Within DFT (r2SCAN), Cu₅Si [C2/m] is found to have a cell volume of 277.7 Å³ and a number of atoms in the cell of 24.
Within Stillinger-Weber (force field), Cd₅HgTe₆ [P3m1] is found to have a cell volume of 407.2 Å³ and a number of formula units Z of 1.
Nb₂W₄Mo₃ [P3̄m1] was studied in PET-OMAD-S (machine-learned potential), where its cell volume equals 143.4 Å³ and its number of formula units Z equals 1.
ThSi [Pnma] was studied in DFT (PBE), where its cell volume (8 atoms) equals 194.3 Å³ and its volume per atom equals 24.29 Å³.
SnSi₇ [Amm2] was studied in vdW-DF-cx, where its cell volume equals 349.2 Å³ and its number of formula units Z equals 2.
Within DFT (r2SCAN), ZrTiNi₄ [Cmmm] is found to have a cell volume of 158.4 Å³, a number of formula units Z of 2 and a volume per atom of 13.20 Å³.
Within DFT-LDA, Cu₂CdPbS₂Se₂ [Fmm2] is found to have a cell volume of 717.3 Å³, a number of atoms in the cell of 32 and a volume per atom of 22.42 Å³.
Within DFT (PBEsol), CGeSi₃ [Imm2] is found to have a cell volume (Z = 4) of 316.1 Å³.
Within DFT (r2SCAN), La₂YCo [Pnma] is found to have a cell volume of 462.7 Å³ and a number of atoms in the cell of 16.
Within DFT (PBEsol), KCuC₂ [P4₂/mmc] is found to have a cell volume (Z = 2) of 177.8 Å³.
HYO₂ [Pmn2₁] was studied in DFT (PBE), where its cell volume (8 atoms) equals 93.91 Å³ and its volume per atom equals 11.74 Å³.
Ga₂AlAs₂Sb [I4̄m2] was studied in DFT (PBE), where its cell volume equals 308.2 Å³, its number of atoms in the cell equals 12 and its volume per atom equals 25.68 Å³.
Within MACE-MPA-0 (machine-learned potential), alpha-cristobalite GeO₂ [P4₁2₁2] is found to have a cell volume of 193.2 Å³ and a number of formula units Z of 4.
Sc₂Pd₃AgSi₄ [P4/nmm] was studied in DFT (r2SCAN), where its cell volume (Z = 2) equals 327.2 Å³.
body-centered cubic Ta was studied in LDA+SOC, where its cell volume (2 atoms) equals 34.38 Å³.
CsGa₂₇Ge₂₅Te₂₆ [R3] was studied in r²SCAN+rVV10, where its cell volume (hexagonal axes) equals 7390 Å³ and its number of atoms in the cell equals 237.
Within DFT (PBE), C-type Y₂O₃ is found to have a cell volume of 1212 Å³ and a number of atoms in the cell of 80.
ordered Zr₀.₂₅Ti₀.₇₅TaSi [Amm2] was studied in PET-OMAD-S (machine-learned potential), where its cell volume (24 atoms) equals 400.1 Å³.
Ba8Bi4Rh3IrO20 [P1] was studied in r²SCAN+rVV10, where its cell volume (Z = 1) equals 579.6 Å³ and its volume per atom equals 16.10 Å³.
OsSbS [P2₁/c] was studied in DFT (r2SCAN), where its cell volume equals 223.9 Å³ and its number of atoms in the cell equals 12.
VMoTaO6 [P42nm] was studied in SevenNet-l3i5 (machine-learned potential) (remark: not the ground state; doubtful: it relaxed to a cell whose proportions differ from the given one's by over 8%), where its cell volume (Z = 2) equals 211.7 Å³ and its volume per atom equals 11.76 Å³.
Within hybrid DFT (HSE06), RaAg₂SiS₄ [I222] is found to have a cell volume (16 atoms) of 387.5 Å³.
SnZnO₂ [C2/m] was studied in DFT (PBE), where its cell volume equals 222.3 Å³ and its number of atoms in the cell equals 16.
CoNi₃Si₄ [Pm] was studied in GFN1-xTB (tight binding), where its cell volume (Z = 1) equals 106.4 Å³ and its volume per atom equals 13.30 Å³.
Within optB88-vdW, LaAlSi [P6̄m2] is found to have a cell volume of 70.00 Å³, a number of atoms in the cell of 3 and a volume per atom of 23.33 Å³.
TaV₅N₃ [Cm] was studied in PET-OMat-S (machine-learned potential), where its cell volume (18 atoms) equals 199.7 Å³.
ZrMnFe [P4̄m2] was studied in DFT (r2SCAN), where its cell volume (12 atoms) equals 185.2 Å³.
Cu₃InSe₆ [Cmmm] was studied in DFT (PBEsol), where its cell volume equals 418.2 Å³, its number of atoms in the cell equals 20 and its volume per atom equals 20.91 Å³.
Bi₆SeO₁₂ [R3̄] was studied in DFT (r2SCAN), where its cell volume (hexagonal axes, 57 atoms) equals 862.4 Å³.
ZrMnAs₂ [P3̄m1] was studied in DFT (r2SCAN), where its cell volume (Z = 2) equals 176.6 Å³.
CsAlTe₂ [C2/c] was studied in r²SCAN+rVV10, where its cell volume (64 atoms) equals 2502 Å³.
ordered PbGe₀.₅Sn₀.₅ [P4̄m2] was studied in revTPSS, where its cell volume equals 141.5 Å³ and its number of atoms in the cell equals 4.